{"formula": "Cs2UNb3O12", "sg": "R-3m, no. 166", "xc": "r2SCAN", "ΔHf [eV per atom]": -2.79}
{"formula": "Ba2CaPbS4", "sg": "P2/m, no. 10", "xc": "optPBE-vdW", "ΔHf [eV per atom]": -1.91}
{"formula": "Tl3Tm3NpS8", "sg": "R-3m, no. 166", "xc": "r²SCAN+rVV10", "ΔHf [eV per atom]": -1.75}
{"formula": "Sr0.5Ba0.5Bi2Ta2O9", "sg": "I4/mmm, no. 139", "case": "random substitutional alloy", "xc": "r2SCAN", "remark": "The cell didn't keep the structure that is given, since the atoms of one kind of site moved 0.47 Å together, so its values are those of a distorted form", "ΔHf [eV per atom]": -2.58}
{"formula": "C20H14BN", "sg": "P21", "xc": "r²SCAN+rVV10", "ΔHf [eV per atom]": -0.01}
{"formula": "Ca2Pt7AlSi3", "sg": "I-4m2, no. 119", "xc": "r2SCAN", "ΔHf [eV per atom]": -0.98}
{"formula": "Ni3Pt4In", "sg": "Pmma, no. 51", "xc": "r2SCAN", "ΔHf [eV per atom]": -0.19}
{"formula": "LaRh3B2", "sg": "P6/mmm, no. 191", "xc": "r2SCAN", "ΔHf [eV per atom]": -0.72}
{"formula": "Pa2SnS6", "sg": "C2/c, no. 15", "xc": "r²SCAN+rVV10", "ΔHf [eV per atom]": -1.41}
{"formula": "HfV2B6", "sg": "P6/mmm, no. 191", "xc": "r2SCAN", "ΔHf [eV per atom]": -0.80}
{"formula": "Ba3GaAlSn2", "sg": "Imm2, no. 44", "xc": "BEEF-vdW", "ΔHf [eV per atom]": -0.58}
{"formula": "YCo2Ge4", "sg": "Pnma", "xc": "r2SCAN", "ΔHf [eV per atom]": -0.33}
{"formula": "ScAu5Zn6", "sg": "Immm, no. 71", "xc": "r2SCAN", "ΔHf [eV per atom]": -0.30}
{"formula": "SrAg2In5", "sg": "Immm, no. 71", "xc": "r2SCAN", "ΔHf [eV per atom]": -0.27}
{"formula": "Hf3Te", "sg": "C2/m", "xc": "r2SCAN", "ΔHf [eV per atom]": -0.26}
{"formula": "Sc3IrGa5", "sg": "P-62m, no. 189", "xc": "PBEsol", "ΔHf [eV per atom]": -0.77}